{"formula": "ScRu2Si2", "sg": "Pbcm", "xc": "r²SCAN", "net magnetic moment [μB per formula unit]": 0.00}
{"formula": "PbGe2O6", "sg": "Pbcn", "xc": "r²SCAN", "net moment [μB/formula unit]": 0.00}
{"formula": "Sc3Ge2", "sg": "Pnma", "xc": "r²SCAN", "remark": "the magnetic order is undecided", "total magnetization per formula unit [μ_B]": 0.88}
{"formula": "CoGeRuO6", "sg": "P-31c", "xc": "r²SCAN+U", "magnetic moment per formula unit [μB]": 1.00}
{"formula": "antiperovskite ZnCo3C", "xc": "GGA-PBE", "total magnetic moment per formula unit [μB]": 1.07}
{"formula": "delafossite AgYbO2", "xc": "r²SCAN", "net moment [μB/formula unit]": 0.00}
{"formula": "LaI", "sg": "P-6m2", "xc": "r²SCAN+rVV10", "total magnetic moment [μB/formula unit]": 0.00}
{"formula": "L21 GaFe2Ti", "xc": "GGA-PBEsol", "total magnetic moment [μB/formula unit]": 0.88}
{"formula": "Ga2AgBa8", "sg": "C2/m", "xc": "r²SCAN+rVV10", "remark": "the magnetic order is undecided", "total spin moment [μB per formula unit]": 0.30}
{"formula": "IrAgRb2Cl6", "sg": "Fm-3m", "xc": "r²SCAN+rVV10", "magnetic moment per formula unit [μB]": 0.00}
{"formula": "KLiMn5Cu2As5", "sg": "P4/nmm", "xc": "r²SCAN", "net magnetic moment [μB per formula unit]": 0.00}
{"formula": "CdCu2SiTeSe3", "sg": "Cm", "xc": "r²SCAN", "magnetic moment per formula unit [μB]": 0.00}
{"formula": "Al8CoFeTi2", "sg": "I4/mmm", "xc": "r²SCAN+SOC", "remark": "another spin order may be lower", "total spin moment [μB per formula unit]": 0.94}
{"formula": "Ni2CoSi6", "sg": "C2/c", "xc": "GGA-PBEsol", "total spin moment [μB/formula unit]": 0.00}
{"formula": "alpha-IrV", "xc": "r²SCAN-L", "total magnetic moment per formula unit [μB]": 0.00}
{"formula": "Sr2Mg3O5", "sg": "Cmcm", "xc": "r²SCAN", "total spin moment [μB/formula unit]": 0.00}